DFT results

DFT-r2SCAN run on monoclinic Sn3MnS6 in #11 finished: effective mass of electrons = 0.92 m_e
r2SCAN+rVV10 run on trigonal Rb3As2Cl9 in #164 finished: effective mass of electrons = 0.54 m_e
DFT-PBEsol run on tetragonal SnInAgS4 in #82 finished: effective mass of electrons = 0.16 m_e
DFT-r2SCAN run on rhombohedral ordered In0.2Ga0.2Al0.6N in #160 finished: effective mass of electrons = 0.27 m_e
DFT-HSE06 run on monoclinic SnSe in #11 finished: effective mass of electrons = 0.18 m_e
DFT-r2SCAN run on trigonal NaKTeO3 in #147 finished: effective mass of electrons = 1.60 m_e
AM05+U run on rhombohedral In2Zn2CdO6 in #160 finished: effective mass of electrons = 0.16 m_e
AM05 run on rhombohedral ordered In0.5Ga0.5F3 in #148 finished: effective mass of electrons = 0.51 m_e
DFT-PBEsol run on Rb2Pt3Se2S2 in Fmm2, 1 + 1 superlattice (remark: doubtful) finished: effective mass of electrons = 0.74 m_e
DFT-r2SCAN run on tetragonal Pb3BaO4 in #107 (remark: doubtful: it relaxed to a cell whose proportions differ from the given one's by over 8%) finished: effective mass of electrons = 0.71 m_e
DFT-PBEsol run on cubic perovskite MnKCl3, at 4 GPa (remark: doubtful) finished: effective mass of electrons = 2.20 m_e
r2SCAN+rVV10 run on trigonal Rb2FrH3 in #164 finished: effective mass of electrons = 0.48 m_e
r2SCAN+rVV10 run on C8H16N2O6Zn in P21/c finished: effective mass of electrons = 5.60 m_e
r2SCAN+U run on MnSnGeO6 in P42nm finished: effective mass of electrons = 0.82 m_e
DFT-r2SCAN run on triclinic V3Mg2NaO10 in #2 finished: effective mass of electrons = 45.00 m_e
r2SCAN+U run on monoclinic Co2CuF9 in #5 finished: effective mass of electrons = 1.90 m_e
TASK run on trigonal AlBaGeH in #156, +1.5% uniaxial strain along [0001] finished: effective mass of electrons = 0.45 m_e
r2SCAN+rVV10 run on orthorhombic BiGdSe3 in #62 finished: effective mass of electrons = 1.26 m_e
optB88-vdW run on YGaTe3 in Cmc21 finished: effective mass of electrons = 0.31 m_e
r2SCAN+rVV10 run on Rb2BaSnSe4 in I-42m finished: effective mass of electrons = 0.41 m_e
r2SCAN+rVV10 run on monoclinic YLiNaCl5 in #15 finished: effective mass of electrons = 2.00 m_e
r2SCAN+rVV10 run on Na2PbUTe4 in P2/m finished: effective mass of electrons = 7.30 m_e
TASK run on orthorhombic ordered Mg0.25Zn0.5Hg0.25S0.25Te0.75 in #38 finished: effective mass of electrons = 0.13 m_e
DFT-r2SCAN run on rhombohedral Sc3TmNa4Se8 in #166 finished: effective mass of electrons = 0.82 m_e
DFT-r2SCAN run on cubic MnCo2Se4 in #227 finished: effective mass of electrons = 0.85 m_e
r2SCAN+U run on orthorhombic MnLiAsO4 in #62 finished: effective mass of electrons = 0.48 m_e
r2SCAN+rVV10 run on monoclinic In2BeBr4 in #11 finished: effective mass of electrons = 0.47 m_e
DFT-r2SCAN run on triclinic TiZnSb2O6 in #1 finished: effective mass of electrons = 2.20 m_e
r2SCAN+rVV10 run on monoclinic ULaCs2Se4 in #10 finished: effective mass of electrons = 0.47 m_e
DFT-r2SCAN run on rhombohedral GaScZnO4 in #160 finished: effective mass of electrons = 0.37 m_e
r2SCAN+U run on monoclinic CeAcB2O6 in #15 finished: effective mass of electrons = 19.00 m_e
DFT-r2SCAN run on triclinic Cr2K2O7 finished: effective mass of electrons = 41.00 m_e